Computed values

| crystal | space group | method | result |
|---|---|---|---|
| Mg₆Rh₈ZnCd | Cmmm, No. 65 | MACE-MPA-0 (machine-learned potential) | unit cell volume 492.8 Å³; number of formula units Z 2 |
| Pt₂Si | I4/mmm, No. 139 | r2SCAN meta-GGA | unit cell volume (Z = 2) 92.68 Å³ |
| TiNbO4 | Cmmm | GGA-PBEsol | unit cell volume 132.2 Å³; number of formula units Z 2; volume per atom 11.02 Å³ |
| Sc4AsSe3 | I4/mmm | GGA-PBEsol | unit cell volume 315.1 Å³; number of atoms in the cell 16 |
| rock-salt TiC | - | PW91 | unit cell volume (Z = 4) 81.82 Å³ |
| MnSe | P6₃/mmc, No. 194 | GGA-PBEsol | unit cell volume (4 atoms) 70.90 Å³ |
| Cd₆ZnS₇ | R3m, No. 160 | Stillinger-Weber (force field) | unit cell volume (hexagonal axes, 42 atoms) 1009 Å³; volume per atom 24.01 Å³ |
| FePt | Fddd, No. 70 | r2SCAN meta-GGA | unit cell volume 223.5 Å³; number of formula units Z 8; volume per atom 13.97 Å³ |
| CdBeSSe | Pmn2₁, No. 31 | r2SCAN meta-GGA | unit cell volume (Z = 2) 167.0 Å³; volume per atom 20.87 Å³ |
| Ti₃BiTe | P4/nmm, No. 129 | r2SCAN meta-GGA | unit cell volume (10 atoms) 234.4 Å³; volume per atom 23.44 Å³ |
| BeZnGe2As4 | I-42m | HSE06 hybrid DFT | unit cell volume 337.8 Å³; number of atoms in the cell 16 |
| TaFe₂In | Fm-3m, No. 225 | DFT-LDA | unit cell volume 216.1 Å³; number of atoms in the cell 16 |
| MgYPdAu | F-43m, No. 216 | DFT-LDA | unit cell volume 297.5 Å³; number of atoms in the cell 16 |
| Yb3BiN | Pm-3m | r2SCAN meta-GGA | unit cell volume 111.5 Å³; number of formula units Z 1; volume per atom 22.30 Å³ |
| Nb3Se2 | I4/mmm | r2SCAN+D3(BJ) | unit cell volume 191.9 Å³; number of atoms in the cell 10 |
| CeMg | P4/mmm | r2SCAN meta-GGA | unit cell volume 60.04 Å³; number of formula units Z 1 |
| Lu₂BiInS₆ | C2/m, No. 12 | r2SCAN+rVV10 | unit cell volume (Z = 4) 1010 Å³ |
| IrCu6 | C2/m | GGA-PBEsol | unit cell volume (Z = 2) 165.6 Å³ |
| ZrNiCuSi₂ | P4/nmm, No. 129 | r2SCAN meta-GGA | unit cell volume 139.2 Å³; number of atoms in the cell 10; volume per atom 13.92 Å³ |
| MnNiPt₆ | I4/mmm, No. 139 | r2SCAN meta-GGA | unit cell volume (16 atoms) 234.0 Å³ |
| Na2SnGe2O7 | P-1 | r2SCAN meta-GGA | unit cell volume (Z = 2) 309.6 Å³; volume per atom 12.90 Å³ |
| CdHgSeTe | R3m, No. 160 | WC | unit cell volume (hexagonal axes, 12 atoms) 385.8 Å³; volume per atom 32.15 Å³ |
| Mn₇Fe₁₆O₃₂ | P-1, No. 2 | HSE06 hybrid DFT | unit cell volume (55 atoms) 606.6 Å³ |
| CdZnO₂ | P1, No. 1 | PET-MAD-S 1.6+D3(BJ) (machine-learned potential) | unit cell volume 109.6 Å³; number of formula units Z 2 |